First-principles data

| crystal | symmetry | case | method | remark | result |
|---|---|---|---|---|---|
| BaCaS₂O₈ | P-3m1, #164 | p-type conduction | HSE06 with spin–orbit coupling | - | thermoelectric power at 300 K and a carrier density of 1e+18 cm⁻³ 665 uV/K; thermoelectric power at 300 K and a carrier density of 1e+19 cm⁻³ 467 uV/K; thermoelectric power at 300 K and a carrier density of 1e+20 cm⁻³ 272 uV/K; thermoelectric power at 300 K and a carrier density of 1e+21 cm⁻³ 102 uV/K |
| Cu (111) in contact with MgSiN₂ (100) | - | - | r²SCAN+rVV10 | this method failed its lab check | ideal work of separation 1.79 J/m^2; work of adhesion W_ad (at most 2γ_metal) 1.79 J/m^2; Young's contact angle 92 ° |
| amorphous Ge23In10Te67 | - | - | r²SCAN+rVV10 | a learned potential made the glass | material density 5.538 g cm⁻³; Young's modulus (Y) 23.809 GPa; average number of nearest neighbors per atom 2.837; avg. bond length 2.757 Å; formation energy per atom (E_form) -0.031 eV atom⁻¹ |
| (311)-oriented Po surface | Pm-3m, #221 | 11.9 Å film | PBEsol | - | work function Φ 4.54 eV |
| fibrous red P | P-1 | Ge on P's site, site 2i at 0.29 0.37 0.33, in the growth that favours it most | r²SCAN+rVV10 with HSE06 band edges | - | formation energy (charge +1, Fermi level at VBM) 0.42 eV; formation energy (charge 0, Fermi level at VBM) 0.86 eV; formation energy (charge -1, Fermi level at VBM) 1.96 eV |
| Mg₂B₂O₅ | P2₁/c, #14 | - | r2SCAN | - | NN B–O separation 1.34 Å; NN Mg–O separation 2.00 Å |
| cubic CdS (111)A grown on orthorhombic Ag₂BaSnSe₄ (010) | - | - | r²SCAN+rVV10 with HSE06 band edges | - | valence-band edge of CdS above that of Ag₂BaSnSe₄ -1.95 eV; conduction-band edge of CdS above that of Ag₂BaSnSe₄ -0.71 eV |
| MnAuO3 | P21/m | at 300 K | r²SCAN+U | - | lattice thermal conductivity (k_L) 24 W m-1 K-1; lattice thermal conductivity without isotope scattering 24 W m-1 K-1; lattice thermal conductivity κ_L for 100 nm grains 13 W m-1 K-1; lattice thermal diffusivity (D_lat) 10 mm²/s; constant-volume volumetric heat capacity ρc_v 2.38 MJ/(m³ K); heat-capacity-weighted anharmonic linewidth (% of frequency) 0.88 |